First-principles data

compound	symmetry	case	theory	remark	result
Rb2AgRhH6	P-3m1, no. 164	-	G0W0+BSE	-	lowest dipole-allowed exciton energy 3.811 eV; refractive index at 589 nm including excitonic effects 1.950
CsSrGaSe3	Cmcm, no. 63	-	r²SCAN+rVV10	-	cesium electric field gradient (Vzz) 3.22 ×10²¹ V/m²; ηQ(Cs) 0.96; Cs quadrupolar coupling magnitude 0.267 MHz; frequency of the uppermost Cs NQR line 0.052 MHz; strontium electric field gradient (Vzz) 3.16 ×10²¹ V/m²; ηQ(Sr) 0.79
Ra3Sb2S8	P-3m1, no. 164	-	r²SCAN+rVV10	-	energy separation between the two highest valence bands 0.07 eV
YZnNS	R-3m, no. 166	-	r²SCAN+D3(BJ)	-	lowest ω_opt(Γ) (< 0 if imaginary) 55.42 cm-1
Mg4PdPt5	Pmmm, no. 47	-	DFT (r2SCAN)	-	volume per atom 15.4 A^3/atom
Fe2Pt	C2/m, no. 12	-	DFT (r2SCAN)	-	ħω_p 5.52 eV; r.m.s. Fermi speed 4.79 ×10⁵ m/s; interconnect figure of merit ρλ 11.1 ×10⁻¹⁶ Ω m²; lowest Drude plasma frequency 5.23 eV; Drude plasma energy (maximum over directions) 5.71 eV; ρλ product along the best axis 9.83 ×10⁻¹⁶ Ω m²
Mn0.75In0.25Pd3	I4/mmm, no. 139	random solid solution	DFT (r2SCAN)	-	mean first-shell distance R for Mn–Pd pairs 2.77 Å; mean first-shell distance R for In–Pd pairs 2.80 Å
Ta5Ga2Ge	I4/mcm	-	DFT (r2SCAN)	-	ratio of absorption cross-section to particle volume for a small sphere suspended in water at wavelengths of 400 to 700 nm 13 μm²/μm³; ratio of absorption cross-section to particle volume for a small sphere suspended in water at wavelengths of 700 to 1350 nm 4.7 μm²/μm³
amorphous O-Al-Mg (28.6 at.% Al and 14.3 at.% Mg, balance O)	-	Os incorporated on the Mg site	hybrid DFT (HSE06)	this method failed its lab check; a learned potential made the glass	site-to-site spread (1σ) of the (+3/+2) transition level above the valence band maximum 0.32 eV; site-to-site spread (1σ) of the (+2/+1) transition level above the valence band maximum 0.42 eV; site-to-site spread (1σ) of the (+1/0) transition level above the valence band maximum 0.34 eV; site-to-site spread (1σ) of the (0/-1) transition level above the valence band maximum 0.46 eV
Sc6MgAl5	Cmmm	-	DFT (r2SCAN)	-	PDOS(EF) of scandium 3d orbitals per eV per atom of Sc 0.65; PDOS(EF) of aluminum 3p orbitals per eV per atom of Al 0.13
GdSb5O12	R-3m, no. 166	-	DFT (r2SCAN)	-	magnetic moment per atom 0.39 Bohr magnetons per atom
ordered CdTe0.5Se0.5	P-4m2, no. 115	N incorporated on the Te sublattice	hybrid DFT (HSE06)	-	(0/-1) acceptor level above the valence band 0.06 eV; (0/-1) acceptor level below the conduction band 1.29 eV
KLaSiSe4	P21, no. 4	-	r²SCAN+rVV10 and r²SCAN	signs depend on the cell's orientation	piezoelectric coefficient e34 -0.04 C/m2; piezoelectric coefficient e36 0.04 C/m2
KMgPu2Cl8	P2/m, no. 10	-	r²SCAN+rVV10	-	shortest Mg–Cl distance 2.48 Å; shortest Pu–Cl distance 2.77 Å; shortest K–Cl distance 2.96 Å
Ca2Ag6Sn	C2/m, no. 12	-	DFT (r2SCAN)	-	reflectivity at 450 nm 64 %; reflectivity at 550 nm 70 %; reflectivity at 633 nm 70 %; reflectivity at 650 nm 70 %
MgO	-	H at an interstitial site adjacent to an O-site vacancy	hybrid DFT (HSE06)	-	net spin magnetic moment ms at defect charge +3 0 μB
C24H18Cu2I2N4O3	C2	H vacancy, site 4c at 0.13 0.89 0.68, in equilibrium with the phases into which the crystal would decompose	r²SCAN+rVV10 with HSE06 band edges	further charges may be stable	formation energy E_f of the defect with charge 0 for a Fermi level at the top of the valence band 1.55 eV; formation energy E_f of the defect with charge -1 for a Fermi level at the top of the valence band 2.61 eV
Sr3Cu2O6	I4/mmm	-	DFT (r2SCAN)	with most of the surface rearranged	elongation of the equilibrium morphology 1; Wulff shape flatness 1.27; mean surface energy of the equilibrium morphology 0.78 J/m2; E_form (5 nm NP) -1.894 eV/atom; sphericity Ψ of the equilibrium particle shape 0.90; {001} Wulff area fraction 35 %
MoBrCl3	P-1, no. 2	-	r²SCAN+U+rVV10	-	shortest Mo–Cl distance 2.31 Å; shortest Mo–Br distance 2.59 Å
GaAs(100)/CuGa2 interface	-	-	r²SCAN with HSE06 band edges	this method failed its lab check	Schottky barrier to the conduction band 0.75 eV; Schottky barrier to the valence band 0.48 eV
cubic MgS(100) covered by orthorhombic Bi2TeO6(010)	-	-	r²SCAN+rVV10	-	ideal work of separation (W_sep) 1.52 J/m2; shortest interfacial contact distance 2.02 Å; interface dipole barrier 1.04 eV
PtAu2Ga2Sn2	C2/m, no. 12	-	DFT (r2SCAN)	-	Fermi-level density of states g(EF) in the presence of SOC 0.37 per eV per atom
Cs2Ce2MgSe6	C2/m, no. 12	-	r²SCAN+rVV10 shifted to the HSE06 gap	-	refractive index along c* at a wavelength of 589 nm 2.46; nb(589 nm) 3.12; index of refraction along a at a wavelength of 589 nm 3.14
Sr3WN4	Pmn21, no. 31	W interstitial, in the growth limit that most favours this defect	r²SCAN with HSE06 band edges	further charges may be stable	formation energy with the Fermi level at midgap 5.57 eV